DFT results

formula	space group	system	theory	remark	theoretical VBM–CBM gap [eV]
Cl2Fr4O	-	thin (100)-oriented layer, about 14 Å thick (on the ordered crystal's own axes)	optPBE-vdW	doubtful: the gap is so narrow that the bands may be crossed or inverted	0.10
Li2BaSrAs2	P-3m1	-	WC	-	0.88